compound & space group & method & unit cell volume (24 atoms) [Å³] \\
\hline
PbGa8Cs3 & I-4m2, No. 119 & r2SCAN & 687.8 \\